DFT results

Task: estimate the DFT-r2SCAN result for C1 Ga1 Sr1 [C2/m].
Answer: unit cell volume 267.2 Å³ and number of atoms in the cell 12

Q: What does DFT-r2SCAN give for Cl4 La3 O4 Pu1 [Pmm2]?
A: The volume of the unit cell is 232.1 Å³ and the number of atoms in the cell is 12.

Q: What does DFT-r2SCAN give for Al6 Mo1 Nb1 [Cmmm]?
A: The unit cell volume (Z = 2) is 244.9 Å³.

Task: estimate the r2SCAN+rVV10 result for θ-tantalum(III) nitride.
Answer: unit cell volume 21.55 Å³ and number of formula units Z 1

Task: estimate the DFT-PBE result for Cu1 F12 Mn1 Rh2 [P-1] (remark: not the ground state).
Answer: volume of the unit cell 201.2 Å³ and number of atoms in the cell 16

Q: What does DFT-HSE06 give for red copper oxide (Cu2O) [Cmcm]?
A: The volume of the conventional unit cell (12 atoms) is 168.7 Å³.

Task: estimate the r2SCAN+rVV10 result for nickel(II) selenite (NiSeO3) [Pnma].
Answer: unit-cell volume 214.8 Å³ and number of formula units Z 4

Q: What does PET-MAD-S 1.6 (machine-learned potential) give for Ba1 F12 Sn2 Sr1 [R-3m]?
A: The cell volume V (hexagonal axes) is 692.7 Å³ and the number of formula units Z is 3.

Task: estimate the DFT-r2SCAN result for GdMgPb [I4/mmm].
Answer: volume of the unit cell 322.7 Å³ and number of atoms in the cell 12

Task: estimate the PET-OMAD-S (machine-learned potential) result for Al1 In2 P2 Sb1 [Cm].
Answer: conventional cell volume 315.7 Å³, number of atoms in the cell 12 and volume per atom 26.31 Å³

Q: What does DFT-PBE give for clausthalite (lead monoselenide)?
A: The volume of the conventional unit cell (Z = 4) is 240.6 Å³.

Q: What does PET-OMat-S (machine-learned potential) give for CaZn2O3 [P3m1]?
A: The unit cell volume is 84.77 Å³, the number of atoms in the cell is 6 and the volume per atom is 14.13 Å³.